Computed values

Q: What does hybrid DFT (HSE06) give for TaMo2VSi4 (space group Pmm2)?
A: The density of states within about 0.2 eV of the Fermi level is 0.399 states/eV per atom.

Q: What does mTASK give for ZrMoN$_{2}$ (space group #38)?
A: The density of states within about 0.2 eV of the Fermi level is 0.223 states/eV per atom.

Task: estimate the DFT (PBEsol) result for CuAuSn$_{8}$ (space group #21) (remark: doubtful).
Answer: density of states within about 0.2 eV of the Fermi level 0.455 states/eV per atom

Task: estimate the DFT (r2SCAN) result for Ag$_{2}$Ni (space group #164) (on the lattice of Pt2Ni).
Answer: density of states within about 0.2 eV of the Fermi level 0.612 states/eV per atom and mean Fermi velocity 4.886 10⁵ m/s

Q: What does WC give for HfCr2SiC4 (space group P3m1)?
A: The density of states within about 0.2 eV of the Fermi level is 0.492 states/eV per atom.

Q: What does hybrid DFT (HSE06) give for a (10$\bar{1}$0) slab of TaCrGe (about 12 Å thick (on the ordered crystal's own axes))?
A: The density of states within about 0.2 eV of the Fermi level is 0.301 states/eV per atom, the spin polarisation near the Fermi level is -34.34 % and the largest spin moment on one atom is 3.010 μB.

Q: What does GAM give for BaCd$_{2}$Pd (space group #63) (on the lattice of BaMg2Pd) (remark: doubtful: the k-mesh, or the interpolation on it, may be too coarse)?
A: The density of states within about 0.2 eV of the Fermi level is 0.526 states/eV per atom.

Q: What does HSE12 give for Sr$_{5}$Al (space group #155) (remark: doubtful: the average over energy may be far from the value at the Fermi level itself, and can even change the other way)?
A: The density of states within about 0.2 eV of the Fermi level is 0.924 states/eV per atom.

Q: What does WC give for LaAu (space group Pnma)?
A: The density of states within about 0.2 eV of the Fermi level is 0.807 states/eV per atom.

Q: What does DFT (r2SCAN) give for AuSb (space group #194)?
A: The density of states within about 0.2 eV of the Fermi level is 0.377 states/eV per atom, the mean Fermi velocity is 8.822 10⁵ m/s, the Drude plasma energy (mean over directions) is 8.030 eV, the Drude plasma energy (in the basal plane) is 7.816 eV, the Drude plasma energy (along c) is 8.441 eV and the resistivity times mean free path, ρλ (mean over directions) is 9.398 10⁻¹⁶ Ω m².

Q: What does PBEsol+SOC give for YRe$_{2}$Ga$_{2}$C (space group #123)?
A: The density of states within about 0.2 eV of the Fermi level is 0.447 states/eV per atom.

Task: estimate the hybrid DFT (HSE06) result for Fe2CoAl2Ga2 (space group Fmmm) (-3% biaxial strain in the (001) plane).
Answer: density of states within about 0.2 eV of the Fermi level 0.171 states/eV per atom

Q: What does optB86b-vdW give for OsCoSn4 (space group I422)?
A: The density of states within about 0.2 eV of the Fermi level is 0.574 states/eV per atom.

Task: estimate the DFT (PBEsol) result for CuZnO$_{2}$ (space group #156).
Answer: density of states within about 0.2 eV of the Fermi level 0.666 states/eV per atom and mean Fermi velocity 2.192 10⁵ m/s

Q: What does DFT (r2SCAN) give for NaCl-type gallium telluride (at 2 GPa)?
A: The density of states within about 0.2 eV of the Fermi level is 0.373 states/eV per atom and the mean Fermi velocity is 11.98 10⁵ m/s.

Task: estimate the DFT (r2SCAN) result for Nb3Co2Mo2 (space group R-3m).
Answer: density of states within about 0.2 eV of the Fermi level 0.787 states/eV per atom, spin polarisation near the Fermi level 11.84 % and largest spin moment on one atom 1.816 μB

Q: What does DFT (PBEsol) give for AuInGeO$_{4}$ (space group #82)?
A: The density of states within about 0.2 eV of the Fermi level is 0.372 states/eV per atom.

Task: estimate the BEEF-vdW result for Ti$_{4}$CoGa$_{3}$ (space group #25) (on the lattice of Zr4CoGa3).
Answer: density of states within about 0.2 eV of the Fermi level 1.082 states/eV per atom

Task: estimate the r2SCAN+rVV10 result for molybdenum diselenide (MoSe$_{2}$) (space group #166) (on the lattice of SnSe2) (remark: doubtful: the cell isn't fully relaxed).
Answer: density of states within about 0.2 eV of the Fermi level 0.794 states/eV per atom, spin polarisation near the Fermi level 98.74 % and largest spin moment on one atom 2.073 μB

Task: estimate the DFT (r2SCAN) result for the (001) surface of LaGa3 (space group C2/m) (6.9 Å film).
Answer: density of states within about 0.2 eV of the Fermi level 0.632 states/eV per atom

Task: estimate the MS-B86bl result for Ag$_{5}$Al (space group #123) (at 6 GPa).
Answer: density of states within about 0.2 eV of the Fermi level 0.273 states/eV per atom

Task: estimate the DFT-LDA result for Ni6AgSb (space group P-6m2).
Answer: density of states within about 0.2 eV of the Fermi level 1.423 states/eV per atom and largest spin moment on one atom 0.005 μB

Task: estimate the DFT-LDA result for Zr$_{3}$SiSe (space group #63) (+2.4% biaxial strain in the (001) plane, other dimensions held).
Answer: density of states within about 0.2 eV of the Fermi level 0.715 states/eV per atom

Q: What does DFT (r2SCAN) give for the (10$\bar{1}$0) face of Pd$_{3}$Ni$_{3}$Ge$_{2}$Si (space group #189) (5.4 Å film)?
A: The density of states within about 0.2 eV of the Fermi level is 0.477 states/eV per atom.